Simulation summary

Formula	Symmetry	Functional	Energy of formation [eV per atom]
trigonal K4Hf5O12	#164	r²SCAN	-3.24